1. CaGa₂Si₂ [P3̄m1], non-spin-polarized: r2SCAN ΔHf -0.26 eV atom⁻¹